Calculated properties

compound  space group  method  result
ScSe3  Cmcm, #63  optB86b-vdW  unit cell volume 338.1 Å³; number of formula units Z 4; volume per atom 21.13 Å³
tetragonal LaOBiS2  -  r2SCAN+D3(BJ)  unit cell volume (10 atoms) 226.5 Å³
Ba2Pt6GaP  R-3m, #166  r2SCAN  unit cell volume (hexagonal axes) 632.7 Å³; number of formula units Z 3
LiYTe2  R-3m  r2SCAN+rVV10  unit cell volume (hexagonal axes) 341.5 Å³; number of atoms in the cell 12; volume per atom 28.46 Å³
wurtzite GaP  -  MACE-MPA-0 (machine-learned potential)  unit cell volume 83.96 Å³; number of formula units Z 2
Ni2SiO4  Imma, #74  r2SCAN+U  unit cell volume 533.7 Å³; number of formula units Z 8; volume per atom 9.530 Å³
NiW2  Fm-3m, #225  AM05  unit cell volume 185.4 Å³; number of atoms in the cell 12; volume per atom 15.45 Å³
SrInSnH  P3m1, #156  HSE06  unit cell volume (4 atoms) 99.00 Å³
KSrP  R-3m, #166  PET-OMat-S (machine-learned potential)  unit cell volume (hexagonal axes) 623.8 Å³; number of atoms in the cell 18
Ti3VO8  Immm, #71  PBEsol  unit cell volume (Z = 2) 244.5 Å³; volume per atom 10.19 Å³
Hg3S2Te  Imm2  PET-OMat-S (machine-learned potential)  unit cell volume (Z = 2) 360.7 Å³
NbMo3  Fm-3m, #225  PBEsol+SOC  unit cell volume 253.6 Å³; number of atoms in the cell 16; volume per atom 15.85 Å³